Computed values

Crystal; Space group; System; Theory; Palladium vacancy energy E_vac with the random-phase approximation (RPA) correction [eV]
Heusler ScPd2In; Fm-3m, cubic; neutral Pd-site vacancy; r²SCAN with the RPA's correction; 1.64